Calculated properties

| crystal | symmetry | functional | relative volume increase due to zero-point motion [% of volume] | mean atomic volume V_at (T = 300 K) [Å³ per atom] | ρ(300 K) [g/cm3] | static bulk modulus B_0 [GPa] | volumetric elastic modulus at 0 K [GPa] | volumetric elastic modulus at room temperature [GPa] | observed |
|---|---|---|---|---|---|---|---|---|---|
| gamma-Nb4N3 | No. 139 | r2SCAN | 0.55 | 12.00 | 8.18 | 299 | 293 | 289 | NbN0.75 (alloy, tetragonal, I4/mmm): density = 8.32 g/cm³ (300 K, 42.9 at.% N) |